Calculated properties

| Compound | Symmetry | System | Method | Remark | Result |
|---|---|---|---|---|---|
| RbLiPb<sub>2</sub>I<sub>6</sub> | R3, No. 146 | - | r2SCAN+rVV10 | - | E above hull 60 meV/atom; cohesive energy 2.75 eV/atom; calculated density 4.99 g/cm^3; formation energy with SOC -0.952 eV/atom |
| Pb<sub>2</sub>MgSnSe<sub>4</sub> | P2/m, No. 10 | - | r2SCAN | - | formation energy -0.8 eV/atom |
| hematite (ferric oxide) | - | - | r2SCAN+U | - | Fe RMS displacement per axis at 0 K 0.038 Å; O RMS displacement per axis at 0 K 0.053 Å |
| BiSiTe<sub>3</sub> | P-31m, No. 162 | Br substitutional on Te (Br<sub>Te</sub>), in the growth that favours it most | r2SCAN+rVV10 with HSE06 band edges | - | formation energy (E<sub>F</sub> = E<sub>g</sub>/2) 0.72 eV |
| Zn<sub>2</sub>NI | Pnma, No. 62 | mobile holes (h⁺) | HSE06+SOC | - | thermoelectric power (TEP) at 900 K with doping of 1e+18 per cubic centimetre 799 uV/K; thermoelectric power (TEP) at 900 K with doping of 1e+19 per cubic centimetre 600 uV/K; thermoelectric power (TEP) at 900 K with doping of 1e+20 per cubic centimetre 403 uV/K; thermoelectric power (TEP) at 900 K with doping of 1e+21 per cubic centimetre 209 uV/K |
| orthorhombic magnesium heptaboride (001) grown on cubic indium arsenide (110), lattice match 2 | - | - | r2SCAN+rVV10 with HSE06 band edges | - | valence-band edge of MgB<sub>7</sub> above that of InAs -0.792 eV; conduction-band edge of MgB<sub>7</sub> above that of InAs 1.07 eV |
| TiTa<sub>4</sub>Al<sub>3</sub> | I4/mcm, No. 140 | - | a learned potential, Reuss's bound at 300 K, on a structure that the potential relaxed and DFT didn't | - | Reuss bulk modulus at 300 K from a machine-learning interatomic potential 164.6 GPa |
| LiLa2VO6 | P-1 | - | r2SCAN | - | first moment of the normalized lithium partial phonon density of states 418 1/cm; first moment of the normalized lanthanum partial phonon density of states 138 1/cm; first moment of the normalized vanadium partial phonon density of states 416 1/cm; first moment of the normalized oxygen partial phonon density of states 403 1/cm |
| magnesium boron nitride | P4/mmm, No. 123 | - | r2SCAN | - | theoretical minimum direct energy gap 0.842 eV |
| amorphous Bi<sub>0.59</sub>Hf<sub>0.22</sub>Nb<sub>0.19</sub>O<sub>1.8</sub> | - | - | r2SCAN+rVV10 | a learned potential made the glass | mass density (ρ) 7.996 g/cm^3; elastic modulus 64.461 GPa; ⟨CN_cation⟩ 5.616; average distance between bonded atoms 2.192 Å; formation energy per atom -2.271 eV/atom |
| Ca2Mg5Zn4 | Immm | - | r2SCAN | - | Im ε<sub>inter</sub> at ħω = 0.5 eV 116; Im ε<sub>inter</sub> at ħω = 0.75 eV 85; Im ε<sub>inter</sub> at ħω = 1 eV 61; Im ε<sub>inter</sub> at ħω = 1.25 eV 42; Im ε<sub>inter</sub> at ħω = 1.5 eV 26; Im ε<sub>inter</sub> at ħω = 2 eV 15 |
| Zr<sub>2</sub>PtIn | P4/mmm, No. 123 | - | r2SCAN | - | electronic density of states at the Fermi level N(E<sub>F</sub>) 0.69 per eV per atom |
| V<sub>3</sub>Co<sub>4</sub>Zn | P4/mmm, No. 123 | - | r2SCAN | - | average partial charge on vanadium by Bader partitioning 0.98 e; average partial charge on cobalt by Bader partitioning -0.73 e; average partial charge on zinc by Bader partitioning 0.00 e |
| ZrTi2Se6 | C2/m | +2% biaxial strain in the (001) plane, other dimensions held | r2SCAN+D3(BJ) | - | mean nearest-neighbour distance 2.574 Å; shortest Se nearest-neighbour distance 2.535 Å; longest Se–neighbour distance in the first coordination sphere 2.684 Å |
| Fe2NiSi | Imm2 | - | rev-vdW-DF2 | - | density of electronic states g(E) within roughly 0.4 eV on either side of the Fermi level 0.869 states/eV per atom; spin polarization around the Fermi energy -40.73 %; maximum site-projected spin moment 2.497 Bohr magnetons |
| La<sub>2</sub>Ni<sub>3</sub>Ga<sub>2</sub> | Cmcm, No. 63 | - | r2SCAN | - | formation energy -0.5 eV/atom |